DFT results

crystal & space group & system & functional & remark & result & expt. \\
\hline
Fe2CoSi & Immm & - & r2SCAN & - & interband ε2 (0.5 eV) 44; interband ε2 (0.75 eV) 27; interband ε2 (1 eV) 24; interband ε2 (1.25 eV) 21; interband ε2 (1.5 eV) 19; interband ε2 (2 eV) 17 & - \\
VMoCr14 & Cmmm & - & r2SCAN & - & magnetisation 0.010 T; spin polarisation at Fermi level -20 % & - \\
Mg2SiO4 & Cmc2_1 & point defect H_O (site 1 of 4), 1 out of 24 & LDA & doubtful: it includes the strain energy of another functional's geometry & substitution energy 7.51 eV & - \\
MoCl3 & P-31c & - & r2SCAN+U+rVV10 & - & field gradient Vzz (Cl) -12.3 ×10²¹ V/m²; field gradient's asymmetry (Cl) 0.32; quadrupole coupling size (Cl) 24.3 MHz; highest NQR line (Cl) 12.4 MHz & - \\
NiIr4Ga5 & P4/mmm & - & r2SCAN & - & width of hyperbolic range 0.00 eV; mean interband ε2 from 800 to 2500 nm 33 & - \\
AgCuMnCl6 & C2/c & - & r2SCAN+U & - & computed band gap 0.00 eV & - \\
Ba3Cu2Ga2 & C2/m & - & r2SCAN & - & field gradient Vzz (Cu) 5.08 ×10²¹ V/m²; field gradient's asymmetry (Cu) 0.15; quadrupole coupling size (Cu) 27.0 MHz; highest NQR line (Cu) 13.6 MHz; field gradient Vzz (Ga) -4.47 ×10²¹ V/m²; field gradient's asymmetry (Ga) 0.28 & - \\
GaVO4 & C2/m & conduction-band electrons & r2SCAN with spin–orbit coupling & - & Seebeck coefficient at 900 K (doping 1e+18 per cm³) -860 μV/K; Seebeck coefficient at 900 K (doping 1e+19 per cm³) -662 μV/K; Seebeck coefficient at 900 K (doping 1e+20 per cm³) -463 μV/K; Seebeck coefficient at 900 K (doping 1e+21 per cm³) -263 μV/K & - \\
cubic LiBr(100)/cubic Si(100) heterostructure & - & - & r2SCAN+rVV10 with HSE06 band edges & - & valence offset (film less substrate) -1.70 eV; conduction offset (film less substrate) 3.32 eV & - \\
HgCl2 & Pnma & r2SCAN+rVV10 optimized structure & LC-ωPBE & - & computed band gap 9.64 eV & band gap 4.4 eV \\
BaNiRhGe2 & I-4m2 & - & r2SCAN & - & plasma frequency 3.38 eV; rms Fermi velocity 3.79 ×10⁵ m/s; resistivity times mean free path 17.6 ×10⁻¹⁶ Ω m²; lowest plasma frequency 1.99 eV; highest plasma frequency 3.90 eV; resistivity times mean free path along best axis 13.4 ×10⁻¹⁶ Ω m² & - \\
amorphous AlSiYOxNy (Al:Si:Y = 75:16:9, O:N = 61:39) & - & - & r2SCAN+rVV10 & a learned potential made the glass & density 3.286 g/cm³; Young's modulus 173.904 GPa; mean coordination of the cations 4.388; mean bond length 1.886 Å; formation energy -2.447 eV/atom & - \\
KHgTlTe & F-43m & - & r2SCAN+rVV10 & - & mean Bader basin volume (K) 20.3 Å³; mean Bader basin volume (Hg) 34.6 Å³; mean Bader basin volume (Tl) 31.0 Å³; mean Bader basin volume (Te) 44.8 Å³ & - \\
HfFePtAl & F-43m & point defect In_Al, 1 out of 8 & r2SCAN+rVV10 & - & substitution energy 0.95 eV & - \\
UB4O8 & C2/c & 600 K & r2SCAN+U & - & lattice thermal conductivity (a) 6.1 W/(m K); lattice thermal conductivity (b) 6.6 W/(m K); lattice thermal conductivity (c) 6.8 W/(m K) & - \\
LaCrO3 & Imma & - & TASK & - & net magnetic moment 0.00 μB per atom & - \\
skutterudite CoAs3 & - & point defect S_As & r2SCAN with HSE06 band edges & further charges may be stable & transition level above valence band (+1/0) 0.59 eV; transition level below conduction band (+1/0) 0.02 eV & - \\
Lu2OF4 & Pmc21 & - & r2SCAN+U, at the ground state's structure & - & estimated depth of Ce³⁺'s 5d level below the conduction band 1.23 eV & - \\
HgPbS2 & P-4m2 & at 1.5 GPa & HSE06 & - & computed band gap 1.17 eV & - \\
cubic CeO2(110)/tetragonal InGaP2(112) [zincblende (110)] heterostructure & - & - & r2SCAN+rVV10 with HSE06 band edges & - & valence offset (film less substrate) -2.48 eV; conduction offset (film less substrate) -0.779 eV & - \\
ordered K0.75Na0.25H & Cmmm & - & r2SCAN & - & energy above hull 30 meV/atom; cohesive energy 1.88 eV/atom; density 1.47 g/cm³ & - \\
Sc2Co2Si & C2/m & - & r2SCAN & - & lattice constant a 6.333 Å; lattice constant b 7.826 Å; lattice constant c 3.756 Å & - \\
TiAuGa2 & P4/mmm & - & r2SCAN & - & unscreened plasma energy of free electrons 4.86 eV; least unscreened plasma energy over polarisations 4.69 eV; lowest plasmon 14.97 eV; sunlight absorbed by an opaque piece 46 %; daylight through a 10 nm film 23 %; width of hyperbolic range 0.00 eV & - \\
Cs2RaZn3F12 & R-3m & - & r2SCAN & - & sizes of spin moments (with spin-orbit coupling, Zn) 0.22 μB; net spin moment (with spin-orbit coupling) 1.99 μB per formula unit & - \\